monoclinic MgMn₂S₄ [P2/m, no. 10] | DFT (r2SCAN) | conduction-band effective mass 2.10 m₀
triclinic C₆H₆Cl₂CuN₄ [P1̄, no. 2] | r²SCAN+rVV10 | conduction-band effective mass 15.00 m₀
trigonal CaB₂F₈ [P3̄m1, no. 164], -0.8% (0001) biaxial strain | r²SCAN+rVV10 | conduction-band effective mass 0.72 m₀
triclinic K₃NpMo₂O₁₀ [P1̄, no. 2] | DFT (r2SCAN) | conduction-band effective mass 40.00 m₀
orthorhombic Cu₃NbTe₂Se₂ [Cmm2, no. 35] | r²SCAN+rVV10 | conduction-band effective mass 1.00 m₀
Pb2MoO5 [C2/m] | DFT (r2SCAN) | conduction-band effective mass 1.10 m₀
monoclinic BiGaAl₂S₆ [C2/c, no. 15] | r²SCAN+rVV10 | conduction-band effective mass 0.77 m₀
tetragonal BeAg₂SnS₄ [I4̄, no. 82] | DFT-PBEsol | conduction-band effective mass 0.16 m₀
CdHgZnSe3 [P3m1] | mBJ | conduction-band effective mass 0.13 m₀
monoclinic BaBiCuTe₃ [P2₁/m, no. 11] | r²SCAN+rVV10 | conduction-band effective mass 0.30 m₀
orthorhombic RbBeCl₃ [Cmc2₁, no. 36] | DFT-PBEsol | conduction-band effective mass 0.45 m₀
Ba3BPS7 [Pnma] | r²SCAN+rVV10 | conduction-band effective mass 0.94 m₀
monoclinic Li₂CrO₃ [C2/c, no. 15] | r²SCAN+U | conduction-band effective mass 8.10 m₀
tetragonal AgCuAl₂S₄ [I4̄2m, no. 121], at 5 GPa | DFT-PBEsol | conduction-band effective mass 0.23 m₀
C5H10N2Se2 [C2/c], on the lattice of C5H10N2S2 | r²SCAN+D3(BJ) | conduction-band effective mass 3.37 m₀
orthorhombic NaCd₂Cl₅ [Cmcm, no. 63] | r²SCAN+rVV10 | conduction-band effective mass 0.46 m₀
Mg3Zn3S5Se [P3m1] | AK13 | conduction-band effective mass 0.40 m₀
monoclinic C₆H₆N₁₀O₁₀ [P2₁/c, no. 14] | r²SCAN+rVV10 | conduction-band effective mass 7.50 m₀
hexagonal PbCdSe₂ [P6₃mc, no. 186], -3% [112̄0] uniaxial strain | DFT-PBEsol | conduction-band effective mass 0.25 m₀
monoclinic Ag₃HfF₇ [Cm, no. 8] | DFT-PBEsol | conduction-band effective mass 0.66 m₀
tetragonal Mg₂HgZnS₄ [I4̄2m, no. 121] | DFT (r2SCAN) | conduction-band effective mass 0.24 m₀
trigonal Ga₄Al₄TeSe₇ [P3m1, no. 156] | TASK | conduction-band effective mass 0.62 m₀
monoclinic Na₂AcYTe₂S₂ [P2/m, no. 10] | hybrid DFT (HSE06) (remark: doubtful) | conduction-band effective mass 0.45 m₀
rhombohedral ordered In₀.₅Al₀.₅Sb [R3m, no. 160], +1% (0001) biaxial strain | DFT-PBEsol | conduction-band effective mass 0.03 m₀
Ba3Sr3S2Se4 [C2] | HISS (remark: doubtful) | conduction-band effective mass 0.40 m₀
monoclinic LiTlHgF₄ [P2₁/m, no. 11] | r²SCAN+rVV10 | conduction-band effective mass 0.76 m₀
tetragonal Na₄PuO₅ [I4/m, no. 87] | DFT (r2SCAN) | conduction-band effective mass 14.00 m₀
Suzuki-type Na₆MgBr₈ | r²SCAN+rVV10 | conduction-band effective mass 0.34 m₀
hexagonal Mg₂LaCdP₃ [P6₃/mmc, no. 194] | optB86b-vdW | conduction-band effective mass 0.53 m₀
C6H6S5 [P21/c] | r²SCAN+rVV10 | conduction-band effective mass 3.00 m₀
monoclinic Mg₂CdTeSe₂ [Cc, no. 9] | DFT-PBEsol | conduction-band effective mass 0.15 m₀
rhombohedral GdGa₃O₆ [R3, no. 146] | hybrid DFT (HSE06) | conduction-band effective mass 0.30 m₀